Calculated properties

Formula, Symmetry, System, Functional, Remark, Result
CaBi2RhO6, No. 14, -, r2SCAN, -, elastic constant (C46) 2.9 GPa
Zr2NiPtCu2In2, No. 115, -, r2SCAN, -, elastic constant (C11) 230 GPa; elastic constant (C12) 78.4 GPa; elastic constant (C13) 133 GPa; elastic constant (C33) 183 GPa; elastic constant (C44) 78.5 GPa; elastic constant (C66) 27.5 GPa
PbZr3O8, No. 121, electron transport, r2SCAN with spin–orbit coupling, -, Seebeck coefficient at 900 K (doping 1e+18 per cm³) -653 μV/K; Seebeck coefficient at 900 K (doping 1e+19 per cm³) -455 μV/K; Seebeck coefficient at 900 K (doping 1e+20 per cm³) -264 μV/K; Seebeck coefficient at 900 K (doping 1e+21 per cm³) -119 μV/K
TlLuSe2, No. 166, -, r2SCAN+rVV10, -, electron density of states mass 2.3 m_e; effective density of conduction states at 300 K 8.6e+19 per cm³; distance to the next conduction band 0.25 eV; hole mass 0.27 m_e; hole density of states mass 0.31 m_e; effective density of valence states at 300 K 4.4e+18 per cm³
Na2Ca2WO6, No. 12, -, r2SCAN, -, electron mass (at 7° from the normal to the ab plane) 2.4 m_e; electron mass (along b) 2.6 m_e; electron mass (at 7° from a) 4.0 m_e
Mn2CoSn, No. 44, (010) facet, r2SCAN, -, surface energy 1.29 J/m²
Sn2HfSiO8, Cmm2, -, PET-OMAD-S (machine-learned potential), -, lowest optical phonon at the zone centre (negative if imaginary) 96.63 cm⁻¹; mean lattice thermal conductivity at 300 K 16.33 W/(m K); mean lattice thermal conductivity at 300 K with a single isotope of each element 16.67 W/(m K)
TmCo4B, P6/mmm, "(0001) surface, ending in TmCo2 over 3 Co", r2SCAN, -, work function 4.03 eV
MoS2/BiBrTe vdW heterojunction, -, -, r2SCAN+rVV10, -, binding energy 14.2 meV/Å²; spacing 3.52 Å; interface dipole 0.0758 eV
YMg2Pd9, No. 123, -, r2SCAN, -, energy of formation -0.59 eV per atom
Bi5Nb3O15, No. 30, "(100) facet, terminated by half a layer of Bi, with 2 O beneath, from the bulk band edges", HSE06, -, surface ionization energy 5.44 eV
TaRh, No. 123, -, PET-OMat-S (machine-learned potential), -, shear modulus (Hill average) 67.17 GPa; Young's modulus (Hill average) 183.3 GPa; elastic constant C11 341.0 GPa; elastic constant C12 141.7 GPa; elastic constant C13 185.3 GPa; elastic constant C33 332.4 GPa
La4As, Pm-3m, -, HSE06, -, volume 40.1 Å³ per atom
ErAlGe, No. 63, -, r2SCAN with spin–orbit coupling, "The undoped crystal's own electrons and holes change the coefficient by 10 μV/K or more up to 10²¹ per cm³ at 300 K, up to 10²¹ at 600 K and up to 10²¹ at 900 K, and the second set's often at heavier doping and lower temperature too. Those values hang on the overlap, and on giving electrons and holes the same relaxation time. r2SCAN can close a real gap", undoped Seebeck coefficient with scattering by density of states (300 K) -1 μV/K; undoped Seebeck coefficient with scattering by density of states (600 K) 0 μV/K; undoped Seebeck coefficient with scattering by density of states (900 K) 0 μV/K
Y7Te, Cmcm, -, r2SCAN, -, calculated band gap with spin-orbit coupling 0.00 eV
Fe3Ir2Pt, No. 123, -, r2SCAN, -, calculated band gap 0.00 eV
AlSbO4, No. 65, -, r2SCAN, -, volume 10.2 Å³ per atom
K3Cr2P3S12, No. 14, -, r2SCAN+rVV10, -, mean field temperature 44 K; Curie Weiss temperature 21 K; magnon bandwidth 13 meV; fastest magnon speed 2.5 km/s
ZrHfSe2Te2, P2/m, on the lattice of ZrTiSe2Te2, rVV10, -, mean distance to the nearest neighbour 2.761 Å; mean distance from the Hf site to its 6 nearest neighbours 2.825 Å
Ti2Ag4Ni2B, No. 139, -, r2SCAN, -, calculated band gap 0.00 eV
ordered Ga0.6Al0.4P0.8Sb0.2, No. 8, -, GFN1-xTB (tight binding), -, volume 23.1 Å³ per atom
Heusler Ni2MnAl, -, -, r2SCAN, -, mean phonon frequency (Ni) 186 cm-1; mean phonon frequency (Mn) 222 cm-1; mean phonon frequency (Al) 295 cm-1
Y3Pt4In7, No. 12, -, r2SCAN, -, absorption of a small sphere in water (400 to 700 nm) 20 μm²/μm³; absorption of a small sphere in water (700 to 1350 nm) 4.4 μm²/μm³
SrAg2SiSe2S2, C2, -, r2SCAN with spin–orbit coupling, "The undoped crystal's own electrons and holes change the coefficient by 10 μV/K or more up to 10¹⁸ per cm³ at 900 K, and the second set's often at heavier doping and lower temperature too. Those values hang on the gap, and on giving electrons and holes the same relaxation time. r2SCAN usually makes a gap too narrow. HSE06 gives these bands a gap of 1.35 eV", undoped carriers of each sign (600 K) 3.6e+15 per cm³; undoped carriers of each sign (900 K) 1.1e+17 per cm³
AgBiOTe, No. 129, -, HSE06, -, calculated least direct gap 0.96 eV; calculated band gap with spin-orbit coupling 0.37 eV; calculated least direct gap with spin-orbit coupling 0.51 eV
NdRh2B2C, No. 139, -, r2SCAN, -, absorption of a small sphere in water (400 to 700 nm) 15 μm²/μm³; absorption of a small sphere in water (700 to 1350 nm) 6.9 μm²/μm³
Cu8Ag, No. 139, -, PET-OMat-S (machine-learned potential), -, lowest optical phonon at the zone centre (negative if imaginary) 113.7 cm⁻¹
YScMg, No. 129, -, r2SCAN, -, net moment 0.00 μB per atom
CsSbCl6, No. 15, -, r2SCAN+rVV10, -, quadrupole coupling size (Sb) 17.3 MHz; highest NQR line (Sb) 4.82 MHz
TiCl3, -, 2D sheet, PBEsol+SOC, -, net moment 0.25 μB per atom
TiIr4Al3, I4/mmm, -, PBEsol, -, lowest optical phonon at the zone centre (negative if imaginary) 83.16 cm⁻¹
Ag4Zn2F9, C2/c, -, r2SCAN, -, mean Bader charge (Ag) 0.91 e; mean Bader charge (Zn) 1.51 e; mean Bader charge (F) -0.74 e